{"compound": "SnPd₆Sb", "space_group": "P4/mmm", "system": "interstitial N", "method": "DFT-PBEsol", "interstitial nitrogen binding energy [eV]": -3.01, "partial atomic volume of a single added N atom [Å³]": 13.1, "ΔM_tot of the cell on adding one N atom [μB]": 0.00}
{"compound": "Ba2Pd9Sb3", "space_group": "C2/c", "system": "interstitial N", "method": "DFT-PBEsol", "interstitial nitrogen binding energy [eV]": -1.54, "partial atomic volume of a single added N atom [Å³]": 2.8, "ΔM_tot of the cell on adding one N atom [μB]": 0.00}